First-principles data

orthorhombic MoNbTi(001) slab (Fmm2) by r2SCAN -> energy of fluorine adsorption with the regularized-restored SCAN (r²SCAN) functional -2.953 eV
ζ-Cu10Sn3(10-10) slab (P6_3/m) by r2SCAN -> energy of fluorine adsorption with the regularized-restored SCAN (r²SCAN) functional -0.416 eV